gallium phosphide in No. 216, in the unit cell of GaAs; DFT (PBE); computed direct band gap 0.921 eV [experiment: unstrained GaP (F-43m): smallest direct gap = 2.77 eV (E0 transition)]
VRb$_4$P$_2$H$_2$ in No. 139; DFT (r2SCAN); E$_f$ -0.45 eV atom⁻¹
Al$_2$Ga$_2$La in No. 139, wavelength: 633, thickness: 10; DFT (r2SCAN); chroma √(a*² + b*²) 3; solar absorptance α$_s$ (flat surface) 37 %; light transmittance τ$_v$ of a layer of thickness 10 nm under daylight illumination 19 %; hyperbolic window width ΔE 0.00 eV; reflectivity difference ΔR between polarisations at λ = 633 nm 1 points
Mg$_2$CuI$_5$ in No. 63; r2SCAN+rVV10; D$_{calc}$ 4.63 g cm⁻³; energy above the convex hull of competing phases 36 meV atom⁻¹; atomisation energy per atom 2.81 eV atom⁻¹
diyttrium carbide in No. 166, +1.5% biaxial strain parallel to (0001); DFT (PBEsol); strain component in the direction normal to (0001) -0.620 %
PbCaRb2Br6 in C2/m; hybrid DFT (HSE06); computed minimum direct band gap 4.11 eV
TlFeO4H3 in P1; r2SCAN+U+rVV10; E$_f$ -1.11 eV atom⁻¹
Ag2CdO4 in Pbcm; DFT (r2SCAN); D$_{calc}$ 7.35 g cm⁻³; energy above the convex hull of competing phases 35 meV atom⁻¹; atomisation energy per atom 3.01 eV atom⁻¹
Ge$_2$OsS$_2$ in No. 14; DFT (r2SCAN); E$_f$ -0.21 eV atom⁻¹
NiMoP in No. 62; DFT (r2SCAN); D$_{calc}$ 8.46 g cm⁻³; energy above the convex hull of competing phases 33 meV atom⁻¹; atomisation energy per atom 5.10 eV atom⁻¹; density of states at the Fermi level 0.71 per eV per atom [experiment: NiMoP (ordered Fe2P (C22) type, P-62m): density = 8.26 g/cm³ (measured density)]
CsCl-type RuTi, +2% biaxial strain parallel to (110); DFT (PBEsol); lowest Γ-point phonon frequency excluding acoustic modes (imaginary reported as negative) 208.0 cm^-1; EPC constant λ 0.143; 300 K electron mean free path 32.14 nm
MnCd$_2$I$_6$ in No. 162; r2SCAN+rVV10; D$_{calc}$ 5.47 g cm⁻³; atomisation energy per atom 2.39 eV atom⁻¹